{"formula": "hexagonal NdCr4B", "sg": "P6/mmm, hexagonal", "xc": "DFT-PBE", "conventional cell volume (12 atoms) [Å³]": 167.5}
{"formula": "cubic Na3AgLi4S4", "sg": "P-43m, cubic", "xc": "PBE+D3(BJ)", "cell volume [Å³]": 218.8, "number of atoms in the cell": 12}
{"formula": "orthorhombic GaAl3Sb2As2", "sg": "Pmm2, orthorhombic", "xc": "MN15", "volume of the unit cell [Å³]": 204.2, "number of atoms in the cell": 8}
{"formula": "tetragonal LiCuAl2Se4", "sg": "I-42m, tetragonal", "xc": "SCAN+rVV10", "cell volume V (Z = 2) [Å³]": 348.4, "volume per atom [Å³]": 21.77}
{"formula": "TiVGe4", "sg": "F222", "xc": "DFT-PBEsol", "unit cell volume (Z = 4) [Å³]": 356.4}
{"formula": "monoclinic In2Ga4Se3S3", "sg": "Cm, monoclinic", "xc": "PET-OMat-S+D3(BJ) (machine-learned potential)", "unit cell volume (24 atoms) [Å³]": 589.1}
{"formula": "rhombohedral La3RhO6", "sg": "R-3, rhombohedral", "xc": "DFT-r2SCAN", "unit cell volume (hexagonal axes) [Å³]": 928.8, "number of atoms in the cell": 60}
{"formula": "cubic BaCaScTiO6", "sg": "F-43m, cubic", "xc": "DFT-r2SCAN", "volume of the unit cell [Å³]": 520.6, "number of atoms in the cell": 40, "volume per atom [Å³]": 13.02}
{"formula": "tetragonal CeAgCuGe2", "sg": "I-4m2, tetragonal", "xc": "PET-OMat-S (machine-learned potential)", "volume of the conventional unit cell [Å³]": 191.9, "number of atoms in the cell": 10}
{"formula": "Sr2BiNbO6", "sg": "Pc", "xc": "DFT-HSE06", "unit cell volume [Å³]": 298.2, "number of formula units Z": 2}
{"formula": "tetragonal Hf2Ni", "sg": "I4/mcm, tetragonal", "xc": "SevenNet-l3i5 (machine-learned potential)", "unit-cell volume (Z = 4) [Å³]": 214.6}
{"formula": "tetragonal SrAg2Te2", "sg": "I4/mmm, tetragonal", "xc": "DFT-r2SCAN", "unit cell volume (10 atoms) [Å³]": 278.7}
{"formula": "tetragonal TiCo5In2N2", "sg": "I4/mmm, tetragonal", "xc": "DFT-PBEsol", "cell volume V (20 atoms) [Å³]": 230.1}
{"formula": "tetragonal RbKZnO2", "sg": "I4mm, tetragonal", "xc": "DFT-HSE06", "unit cell volume (Z = 2) [Å³]": 221.5}
{"formula": "hexagonal potassium sulfide", "sg": "P6_3/mmc, hexagonal", "xc": "DFT (LDA)", "volume of the conventional unit cell [Å³]": 153.9, "number of formula units Z": 2}
{"formula": "orthorhombic Y3Sc4GaN8", "sg": "Pmmm, orthorhombic", "xc": "DFT-r2SCAN", "unit cell volume [Å³]": 199.4, "number of atoms in the cell": 16}
{"formula": "Ba2AlTaO6", "sg": "Fm-3m", "xc": "DFT-r2SCAN", "volume of the conventional unit cell (40 atoms) [Å³]": 506.8, "volume per atom [Å³]": 12.67}
{"formula": "Y3Ga2Al2N7", "sg": "R3m", "xc": "DFT-r2SCAN", "unit cell volume (hexagonal axes, Z = 3) [Å³]": 474.5}
{"formula": "Mg4In2O6(O2)", "sg": "P-1", "xc": "DFT-r2SCAN", "unit-cell volume [Å³]": 162.8, "number of atoms in the cell": 14}
{"formula": "hcp tantalum", "xc": "EAM (force field)", "cell volume [Å³]": 36.79, "number of atoms in the cell": 2}
{"formula": "orthorhombic RbSrTiF6", "sg": "Imma, orthorhombic", "xc": "r2SCAN+U", "conventional cell volume [Å³]": 614.2, "number of atoms in the cell": 36, "volume per atom [Å³]": 17.06}
{"formula": "Ti5W3", "sg": "Im-3m", "xc": "PET-OMat-S (machine-learned potential)", "unit cell volume (Z = 2) [Å³]": 260.3}
{"formula": "LiLa2ZnIn2", "sg": "P-6m2", "xc": "DFT-PBE", "volume of the conventional unit cell [Å³]": 158.5, "number of formula units Z": 1}
{"formula": "orthorhombic Ga3AlP3Sb", "sg": "Amm2, orthorhombic", "xc": "GFN1-xTB (tight binding)", "unit cell volume [Å³]": 374.7, "number of formula units Z": 2}
{"formula": "monoclinic Sc2GaAl3N6", "sg": "Cm, monoclinic", "xc": "DFT-PBEsol", "unit cell volume (Z = 2) [Å³]": 283.0}
{"formula": "orthorhombic GaAl2N3", "sg": "Cmc2_1, orthorhombic", "xc": "DFT-HSE06", "cell volume [Å³]": 256.8, "number of atoms in the cell": 24}
{"formula": "orthorhombic Mg3CdO4", "sg": "Cmmm, orthorhombic", "xc": "DFT-r2SCAN", "volume of the unit cell [Å³]": 165.6, "number of atoms in the cell": 16}
{"formula": "rhombohedral OsCl2F6", "sg": "R-3, rhombohedral", "xc": "DFT (LDA)", "volume of the conventional unit cell (hexagonal axes) [Å³]": 396.4, "number of atoms in the cell": 27, "volume per atom [Å³]": 14.68}
{"formula": "hexagonal dinickel germanide", "sg": "P6_3/mmc, hexagonal", "xc": "DFT-PBEsol", "volume of the unit cell (6 atoms) [Å³]": 68.42}
{"formula": "monoclinic PdPt", "sg": "C2/m, monoclinic", "xc": "EAM (force field)", "cell volume V [Å³]": 117.9, "number of formula units Z": 4, "volume per atom [Å³]": 14.74}
{"formula": "Th2Zn17-type Sm2Fe15Al2", "xc": "DFT-r2SCAN", "volume of the unit cell (hexagonal axes) [Å³]": 810.5, "number of atoms in the cell": 57}
{"formula": "rhombohedral Cd2BiSbO6", "sg": "R-3, rhombohedral", "xc": "HISS", "volume of the unit cell (hexagonal axes, 30 atoms) [Å³]": 402.8}